Computed values

We ran r2SCAN with spin–orbit coupling on Ba$_{5}$OSb$_{2}$Se (P4/mmm, #123) (remark: The undoped crystal's own electrons and holes change the coefficient by 10 μV/K or more up to 10¹⁸ per cm³ at 900 K, and the second set's often at heavier doping and lower temperature too. Those values hang on the gap, and on giving electrons and holes the same relaxation time. r2SCAN usually makes a gap too narrow) and found that its Seebeck coefficient S of the undoped material at 600 K is -23 uV/K and its Seebeck coefficient S of the undoped material at 900 K is -34 uV/K. When SbScSe$_{3}$ (P2$_{1}$/m, #11) is calculated with r2SCAN+rVV10, the incompressibility is 33 GPa. When CeNaRbF6 (P-31c) is calculated with DFT-r2SCAN, the cell volume per atom is 20.3 Å³ per atom. When SnZnZr$_{4}$ (P4/mcc, #124) is calculated with DFT-r2SCAN, the average interband dielectric loss factor ε″ over the 800–2500 nm band is 36.